First-principles data

- amorphous Ge16Sb10As6S68: r²SCAN+rVV10 (remark: a learned potential made the glass; its conductivities tend to be high) Cahill-Pohl minimum thermal conductivity at 300 K 0.31 W/(m K), Cahill-Pohl minimum thermal conductivity at high temperature 0.31 W/(m K), longitudinal speed of sound 2.44 km/s, transverse speed of sound 1.36 km/s
- TiPt5Be4 (P4/mmm): DFT-r2SCAN states at the Fermi level per eV per atom of its element (Ti 3d) 0.72, states at the Fermi level per eV per atom of its element (Pt 5d) 0.18
- SrGa2O4 (P2_1/c, no. 14), H interstitial: DD-RSH-CAM transition level above valence band (+1/-1) 5.46 eV, transition level below conduction band (+1/-1) 1.16 eV
- ScF3 (Pm-3m, no. 221): B3LYP energy of formation -4.4 eV/atom; vs experiment: formation enthalpy = -389.4 kcal/mol (298 K)
- Hg2MoF5 (C2/m, no. 12): r²SCAN+U sizes of spin moments (with spin-orbit coupling, Mo) 1.14 μB
- CuHg2AlS4 (I-4): B3LYP theoretical least direct gap 1.49 eV, theoretical band gap with spin-orbit coupling 1.47 eV, density 5.58 g/cm³, energy above competing phases 25 meV/atom
- rhombohedral NdOF (R-3m): DFT-r2SCAN highest phonon frequency 554 cm-1, highest longitudinal phonon frequency at gamma 554 cm-1, mean phonon frequency 274 cm-1, Debye temperature of the mean phonon frequency 526 K, widest phonon gap 0 cm-1, zero point energy 51.0 meV/atom
- MgZrNi2 (Fm-3m, no. 225): DFT-r2SCAN nearest neighbours (Mg–Ni) 2.69 Å, nearest neighbours (Zr–Ni) 2.69 Å
- LaY4In5 (P4/mmm, no. 123): DFT-HSE06 (remark: doubtful: it includes the strain energy of another functional's geometry) energy of formation -0.6 eV/atom
- As2SeS2 (P21/c), Se on As's site, site 4e at 0.05 0.13 0.28: r²SCAN+rVV10 with HSE06 band edges zero phonon line (hole capture at charge 0) 1.01 eV, relaxation energy (hole capture at charge 0) 0.62 eV, mean phonon energy (hole capture at charge 0) 11 meV, lower bound on the Huang Rhys factor (hole capture at charge 0) 54.5, classical barrier to nonradiative capture (hole capture at charge 0) 0.06 eV
- TeSe2 (R-3m, no. 166), Br replacing Se, in the growth that favours it most: r²SCAN+rVV10 with HSE06 band edges formation energy with Fermi level in mid gap 0.36 eV
- BeCd4S5 (I-4), at 2 GPa: MACE-MPA-0 (machine-learned potential) volume 22 Å³/atom
- NaTlCoCl4 (P2_1/m, no. 11): r²SCAN+U+rVV10 electron mass (at 14° from c) 13 m_e, electron mass (along b) 34 m_e, electron mass (at 14° from the normal to the bc plane) 45 m_e
- MgTi4SnC2 (P-6m2, no. 187): DFT-r2SCAN field gradient Vzz (C) 0.18 ×10²¹ V/m², field gradient's asymmetry (C) 0.00
- Bi2ZnB2O7 (Pba2, no. 32): DFT-r2SCAN energy of formation -1.9 eV/atom
- Sc2TaS5 (P-1): r²SCAN+rVV10 largest atomic moment 0.31 μB, magnetisation 0.00 T, lead of parallel spins over the best other order -38 meV per magnetic atom
- chalcopyrite AgInS2 (I-42d, no. 122): HSE06 + SOC undoped Seebeck coefficient (a, 900 K) -590 μV/K, undoped Seebeck coefficient (c, 900 K) -593 μV/K
- Ni2CuAl2 (R3m, no. 160), neutral vacant Al site (next to 6 Al, 3 Cu and 3 Ni), 35-atom cell: DFT-PBEsol density of states within about 0.4 eV of the Fermi level 0.593 states/eV per atom
- AgRhSnS3 (Cmcm, no. 63): DFT-r2SCAN wavelength (dip in reflectance) 450 nm, reflectance (dip in reflectance) 35 %
- Na2SnGe2O6(OH)2 (P-1, no. 2), electrons: HSE06 + SOC highest power factor over relaxation time (300 K) 2.7 ×10¹⁰ W/(m K² s), highest power factor over relaxation time (600 K) 7.2 ×10¹⁰ W/(m K² s), highest power factor over relaxation time (900 K) 12 ×10¹⁰ W/(m K² s)
- stillwellite-type SrBPO5, at 300 K: DFT-r2SCAN lattice thermal conductivity 1.8 W/(m K), isotopically pure lattice thermal conductivity 1.8 W/(m K), lattice thermal conductivity in 100 nm grains 1.6 W/(m K), lattice thermal diffusivity 0.80 mm²/s, isochoric heat capacity 2.18 MJ/(m³ K), heat capacity weighted anharmonic linewidth percent of frequency 4.0
- Cu2Au2Ge (C2/m, no. 12): DFT-r2SCAN reflectance (450 nm) 57 %, reflectance (550 nm) 62 %, reflectance (633 nm) 65 %, reflectance (650 nm) 67 %
- Rb2U2S5 (Cmce, no. 64): r²SCAN+rVV10 energy above hull 0.0 meV/atom, cohesive energy 4.98 eV/atom, density 5.75 g/cm³, formation energy with spin-orbit coupling -1.752 eV/atom
- perovskite LaScO3, Mg replacing Sc, in the growth that favours it most: r²SCAN with HSE06 band edges formation energy with Fermi level in mid gap -0.73 eV